First-principles data

r²SCAN+rVV10 run on Cs2ZnF4 [I4/mmm, #139] finished: V/N = 18.3 Å³ per atom
M06-SX run on RhIr2Al3 [P4/mmm], on the lattice of RhNi2Al3 finished: theoretical band gap = 0.00 eV